Crystal	Space group	Functional	Harmonic heat capacity at 298 K by a learned potential [J/(mol K)]
Ca3SbH(BH4)2	P2_1	a learned potential, harmonic, at constant volume, on a structure that the potential relaxed and DFT didn't	190